Calculated properties

[DFT (PBEsol)] LaNiSi (lanthanum nickel silicide) (I4₁md, #109): conventional cell volume (Z = 4) = 236.7 Å³
[DFT (PBEsol)] intermetallic Cu₈LiZn₅ (C2/m, #12): volume of the unit cell = 337.7 Å³, number of atoms in the cell = 28
[DFT (PBEsol)] face-centered cubic platinum: volume of the conventional unit cell (4 atoms) = 60.25 Å³
[r2SCAN+rVV10] Ag₃VTe₄ (silver vanadium telluride) (P-43m, #215): unit cell volume (8 atoms) = 252.5 Å³
[r2SCAN meta-GGA] Sr₂Zn₂TiN₄ (strontium zinc titanium nitride) (Pbcn, #60): cell volume V (36 atoms) = 510.8 Å³
[PET-MAD-S 1.6 (machine-learned potential)] intermetallic MgCdPt₄Ga₂ (Cmmm, #65): unit cell volume = 248.6 Å³, number of formula units Z = 2
[r2SCAN meta-GGA] CsNa₂TlCl₄ (cesium sodium thallium chloride) (P2/m, #10): unit cell volume = 233.1 Å³, number of formula units Z = 1, volume per atom = 29.14 Å³
[PET-OMat-S (machine-learned potential)] AuBiTe₂ (gold bismuth telluride) (P3m1, #156): cell volume (Z = 1) = 151.3 Å³
[rVV10] Ni₂PdGe (nickel palladium germanide) (P4/mmm, #123): unit cell volume = 52.31 Å³, number of formula units Z = 1
[r2SCAN+U] MgPdV₂O₆ (magnesium palladium vanadium oxide) (C2/m, #12): volume of the unit cell = 1034 Å³, number of formula units Z = 8
[DFT (PBEsol)] hafnium titanate (I4₁md, #109): volume of the unit cell (24 atoms) = 272.3 Å³, volume per atom = 11.35 Å³
[r2SCAN+U] ferric oxide (I4₁/amd, #141): cell volume (80 atoms) = 883.2 Å³
[r2SCAN+U] RbFeBP₂O₉H (P2₁/c, #14): volume of the unit cell = 747.6 Å³, number of formula units Z = 4
[r2SCAN+rVV10] CsAcTe2 (P63/mmc): unit cell volume = 364.9 Å³, number of formula units Z = 2
[PET-OMat-S (machine-learned potential)] Fe₄GaS₈ (iron gallium sulfide) (F-43m, #216) (remark: not the ground state): conventional cell volume = 857.2 Å³, number of formula units Z = 4
[MACE-MPA-0 (machine-learned potential)] Mo₃TaCN (Imm2, #44): volume of the conventional unit cell (Z = 2) = 151.4 Å³
[DFT (PBEsol)] CaO₄ (calcium oxide) (P2/m, #10): cell volume V (Z = 1) = 63.05 Å³
[DFT (PBEsol)] α-stannous pyrophosphate (P2₁/c, #14): cell volume = 332.8 Å³, number of atoms in the cell = 22, volume per atom = 15.13 Å³
[DFT (PBEsol)] WMoO₆ (tungsten molybdenum oxide) (P4/mmm, #123): volume of the unit cell (8 atoms) = 108.9 Å³
[DFT (PBEsol)] NaK₃H₄S₄ (P1, #1): unit-cell volume (12 atoms) = 335.6 Å³
[r2SCAN+rVV10] sodium tetrahydroxyborate (I4₁/a, #88): volume of the conventional unit cell = 309.2 Å³, number of atoms in the cell = 40, volume per atom = 7.730 Å³
[r2SCAN+D3(BJ)-ATM] Cu3NbSe3Te (R3m): unit-cell volume (hexagonal axes, 24 atoms) = 553.9 Å³, volume per atom = 23.08 Å³
[DFT-LDA] hcp Co (P63/mmc): cell volume (2 atoms) = 19.98 Å³
[DFT (PBE)] titanium monoantimonide (P6₃/mmc, #194): conventional cell volume (8 atoms) = 174.6 Å³, volume per atom = 21.83 Å³
[DFT (PBEsol)] TiW₂SiC₄ (P3m1, #156): volume of the conventional unit cell = 96.56 Å³, number of formula units Z = 1, volume per atom = 12.07 Å³
[SevenNet-l3i5 (machine-learned potential)] rutile zinc fluoride (P4₂/mnm, #136): unit-cell volume = 73.37 Å³, number of atoms in the cell = 6, volume per atom = 12.23 Å³
[SevenNet-0 (machine-learned potential)] intermetallic TiPtNiHg (I-4m2, #119) (remark: doubtful: it relaxed to a cell whose proportions differ from the given one's by over 8%): volume of the conventional unit cell (8 atoms) = 125.3 Å³, volume per atom = 15.66 Å³
[r2SCAN+rVV10] PbNa₂GeSe₄ (Cm, #8): unit cell volume (16 atoms) = 395.9 Å³
[r2SCAN+D3(BJ)] ZrBr4 (P2/c): unit cell volume = 325.0 Å³, number of formula units Z = 2, volume per atom = 32.50 Å³
[DFT-LDA] Pb₅SSeTe₃ (I4mm, #107): unit cell volume (20 atoms) = 609.8 Å³, volume per atom = 30.49 Å³
[r2SCAN meta-GGA] intermetallic ScNiAuZn (F-43m, #216): unit cell volume (Z = 4) = 247.2 Å³
[DFT (PBEsol)] InAl2PSb2 (P3m1): unit cell volume = 166.5 Å³, number of atoms in the cell = 6